DFT results

La2BiTe (R-3m, #166) | r2SCAN | bulk modulus: 54 GPa
Cs3Li2GaMo4O16 (I-42d, #122) | r2SCAN | bulk modulus: 23 GPa
La6Ag5Al (Cmmm, #65) | r2SCAN | bulk modulus: 53 GPa
Ir4BeSi2 (Pnma) | PBEsol | bulk modulus: 284 GPa
FeV3(PO4)6 (R3, #146) | r²SCAN+U | bulk modulus: 63 GPa
Mg2PtGa8 (P4/mmm) | r2SCAN | bulk modulus: 70 GPa
LuCuO2 (R-3m, #166) | BLYP | bulk modulus: 111 GPa
LaZrRh (P4/nmm, #129) | r²SCAN+D4 | bulk modulus: 89 GPa
Ti3MoCo2 (P4/mmm) | EAM (force field) | bulk modulus: 138 GPa
Ba3B19O7 (P21, #4) | r2SCAN | bulk modulus: 151 GPa
Ba2GaSbO (P21/m, #11) | r²SCAN+rVV10 | bulk modulus: 38 GPa
PtSi (Cmcm, #63) | r2SCAN | bulk modulus: 138 GPa